Calculated properties

Zn₆Ga₈Al (space group #162) was studied in r2SCAN meta-GGA, where its E_above_hull equals 128 meV atom⁻¹, its cohesive energy per atom equals 2.21 eV per atom, its DOS at the Fermi level equals 0.31 per eV per atom, its band-structure Sommerfeld coefficient γ_band equals 11.1 mJ/(mol K²) and its density equals 6.11 g cm⁻³. YSc₆Zr (space group #187) was studied in r2SCAN meta-GGA, where its E_above_hull equals 41 meV atom⁻¹, its cohesive energy per atom equals 4.21 eV per atom, its DOS at the Fermi level equals 1.05 per eV per atom, its band-structure Sommerfeld coefficient γ_band equals 19.84 mJ/(mol K²) and its density equals 3.65 g cm⁻³. Within r2SCAN meta-GGA, Ca₄AgZn₃ (space group #25) is found to have an E_above_hull of 7 meV atom⁻¹, a cohesive energy per atom of 2.22 eV per atom, a DOS at the Fermi level of 0.69 per eV per atom, a band-structure Sommerfeld coefficient γ_band of 12.96 mJ/(mol K²) and a density of 3.65 g cm⁻³. Within r2SCAN+rVV10, PdRh2Te6 (space group P-31m) is found to have an E_above_hull of 9 meV atom⁻¹, a cohesive energy per atom of 3.88 eV per atom, a DOS at the Fermi level of 0.40 per eV per atom, a band-structure Sommerfeld coefficient γ_band of 8.46 mJ/(mol K²), a density of 8.23 g cm⁻³ and a DFT+SOC formation energy of -0.424 eV per atom. LaFeAl4 (space group Pmma) was studied in r2SCAN meta-GGA, where its E_above_hull equals 28 meV atom⁻¹, its cohesive energy per atom equals 4.21 eV per atom, its DOS at the Fermi level equals 0.36 per eV per atom, its band-structure Sommerfeld coefficient γ_band equals 5.16 mJ/(mol K²) and its density equals 4.53 g cm⁻³. Within r2SCAN meta-GGA, CaCoIn₅ (space group #123) is found to have an E_above_hull of 31 meV atom⁻¹, a cohesive energy per atom of 2.92 eV per atom, a DOS at the Fermi level of 0.35 per eV per atom, a band-structure Sommerfeld coefficient γ_band of 5.74 mJ/(mol K²) and a density of 7.08 g cm⁻³. Within r2SCAN meta-GGA, Sr3Au3Ga8 (space group C2/m) is found to have an E_above_hull of 94 meV atom⁻¹, a cohesive energy per atom of 3.25 eV per atom, a DOS at the Fermi level of 0.31 per eV per atom, a band-structure Sommerfeld coefficient γ_band of 10.1 mJ/(mol K²), a density of 8.06 g cm⁻³ and a DFT+SOC formation energy of -0.524 eV per atom. Within r2SCAN meta-GGA, La₆Au₂N (space group #14) is found to have an E_above_hull of 20 meV atom⁻¹, a cohesive energy per atom of 4.68 eV per atom, a DOS at the Fermi level of 0.85 per eV per atom, a band-structure Sommerfeld coefficient γ_band of 18.09 mJ/(mol K²), a density of 7.70 g cm⁻³ and a DFT+SOC formation energy of -0.781 eV per atom. Zr₂TiCo₄As₄ (space group #6) was studied in r2SCAN meta-GGA, where its E_above_hull equals 99 meV atom⁻¹, its cohesive energy per atom equals 4.88 eV per atom, its DOS at the Fermi level equals 0.48 per eV per atom, its band-structure Sommerfeld coefficient γ_band equals 12.4 mJ/(mol K²) and its density equals 7.51 g cm⁻³. Within r2SCAN meta-GGA, TmFe₆Ga₆ (space group #71) is found to have an E_above_hull of 0.0 meV atom⁻¹, a DOS at the Fermi level of 0.39 per eV per atom, a band-structure Sommerfeld coefficient γ_band of 12.1 mJ/(mol K²), a density of 8.38 g cm⁻³ and a total magnetization excluding 4f moments of 13.04 μB per formula unit. CaCuSb2 (space group P4/nmm) was studied in r2SCAN meta-GGA, where its E_above_hull equals 44 meV atom⁻¹, its cohesive energy per atom equals 3.32 eV per atom, its DOS at the Fermi level equals 0.40 per eV per atom, its band-structure Sommerfeld coefficient γ_band equals 3.72 mJ/(mol K²), its density equals 6.00 g cm⁻³ and its DFT+SOC formation energy equals -0.552 eV per atom. Within r2SCAN meta-GGA, Ba₂SrAg₃ (space group #123) is found to have an E_above_hull of 49 meV atom⁻¹, a cohesive energy per atom of 2.64 eV per atom, a DOS at the Fermi level of 0.92 per eV per atom, a band-structure Sommerfeld coefficient γ_band of 12.96 mJ/(mol K²) and a density of 5.84 g cm⁻³. Within r2SCAN meta-GGA, Na₂Sc₂Sb₂O (space group #139) is found to have an E_above_hull of 20 meV atom⁻¹, a cohesive energy per atom of 4.14 eV per atom, a DOS at the Fermi level of 0.05 per eV per atom, a band-structure Sommerfeld coefficient γ_band of 0.77 mJ/(mol K²), a density of 4.16 g cm⁻³ and a DFT+SOC formation energy of -1.546 eV per atom. Mg₈Pd₂In (space group #12) was studied in r2SCAN meta-GGA, where its E_above_hull equals 59 meV atom⁻¹, its cohesive energy per atom equals 2.50 eV per atom, its DOS at the Fermi level equals 0.33 per eV per atom, its band-structure Sommerfeld coefficient γ_band equals 8.5 mJ/(mol K²) and its density equals 3.72 g cm⁻³. Within r2SCAN meta-GGA, Y₂Au₄Al (space group #166) is found to have an E_above_hull of 76 meV atom⁻¹, a cohesive energy per atom of 4.44 eV per atom, a DOS at the Fermi level of 0.44 per eV per atom, a band-structure Sommerfeld coefficient γ_band of 7.35 mJ/(mol K²), a density of 11.11 g cm⁻³ and a DFT+SOC formation energy of -0.823 eV per atom. La₂Ir₉Al₁₆ (space group #71) was studied in r2SCAN meta-GGA, where its E_above_hull equals 2 meV atom⁻¹, its cohesive energy per atom equals 5.73 eV per atom, its DOS at the Fermi level equals 0.30 per eV per atom, its band-structure Sommerfeld coefficient γ_band equals 19.2 mJ/(mol K²), its density equals 9.24 g cm⁻³ and its DFT+SOC formation energy equals -0.928 eV per atom.